Task: estimate the RPA@r2SCAN result for PtRhVTi (No. 47).
Answer: energy relative to the composition-weighted average of V2RhPt and Ti2RhPt in their P4/mmm forms 32.07 meV atom⁻¹